{"formula": "triclinic AlPS3Se", "sg": "P1", "case": "biaxially strained by +1.6% in the (001) plane", "xc": "HSE06+BSE", "binding energy of the lowest direct exciton [eV]": 0.493, "refractive index at 589 nm with excitons": 2.493}
{"formula": "alpha-krypton difluoride", "sg": "I4/mmm", "case": "at 1 GPa", "xc": "HSE06+BSE", "binding energy of the lowest direct exciton [eV]": 4.275, "energy of the lowest bright exciton [eV]": 4.599}
{"formula": "RbAlSe2O8", "sg": "P-3m1", "xc": "HSE06+BSE", "binding energy of the lowest direct exciton [eV]": 1.661, "refractive index at 589 nm with excitons": 1.696}
{"formula": "orthorhombic CaZr2TeO8", "sg": "Cmmm", "xc": "HSE06+BSE", "binding energy of the lowest direct exciton [eV]": 0.729, "refractive index at 589 nm with excitons": 2.036}
{"formula": "orthorhombic GeTiO4", "sg": "Cmmm", "case": "with the lattice vectors of GeSiO4", "xc": "HSE06+BSE", "binding energy of the lowest direct exciton [eV]": 0.361, "refractive index at 589 nm with excitons": 2.264}
{"formula": "monoclinic C2H12Ga2N2", "sg": "P21/c", "case": "at 1 GPa", "xc": "HSE06+BSE", "binding energy of the lowest direct exciton [eV]": 1.132, "energy of the lowest bright exciton [eV]": 5.026, "refractive index at 589 nm with excitons": 1.865}
{"formula": "alpha-quartz silica", "sg": "P3221", "xc": "HSE06+BSE", "binding energy of the lowest direct exciton [eV]": 1.240, "reflectance at 589 nm [%]": 5.267, "refractive index at 589 nm": 1.596, "expt.": "exciton binding energy = 0.6 eV (α-quartz, single crystal, approximate, absorption edge minus first exciton peak), refractive index = 1.553 (quartz, at 589.3 nm, 293 K)"}
{"formula": "CSe2", "sg": "P42/mnm", "case": "+0.75% shear strain between [110] and [001]", "xc": "HSE06+BSE", "binding energy of the lowest direct exciton [eV]": 2.233}
{"formula": "hexagonal HgMoF6", "sg": "P63/mmc", "xc": "HSE06+BSE", "binding energy of the lowest direct exciton [eV]": 0.314, "energy of the lowest bright exciton [eV]": 0.473}
{"formula": "tetragonal K2NaLuF6", "sg": "I4/m", "xc": "HSE06+BSE", "remark": "doubtful", "binding energy of the lowest direct exciton [eV]": 3.666, "energy of the lowest bright exciton [eV]": 5.979, "refractive index at 589 nm with excitons": 1.469}
{"formula": "LaTaO4", "sg": "Cmc21", "case": "-1.2% biaxial strain in the (010) plane", "xc": "HSE06+BSE", "remark": "doubtful", "binding energy of the lowest direct exciton [eV]": 0.424, "refractive index at 589 nm with excitons": 2.242}
{"formula": "LaNbO4", "sg": "I41/a", "case": "-1.5% uniaxial strain along [001]", "xc": "G0W0+BSE", "remark": "doubtful", "binding energy of the lowest direct exciton [eV]": 0.897, "energy of the lowest bright exciton [eV]": 5.731, "refractive index at 589 nm with excitons": 2.112, "expt.": "unstrained LaNbO4 (fergusonite, C2/c): refractive index = 2.077 (single crystal, least principal value)"}
{"formula": "cubic Cs2LiBiCl6", "sg": "Fm-3m", "xc": "G0W0+BSE", "binding energy of the lowest direct exciton [eV]": 1.077, "energy of the lowest bright exciton [eV]": 5.189, "refractive index at 589 nm with excitons": 1.835}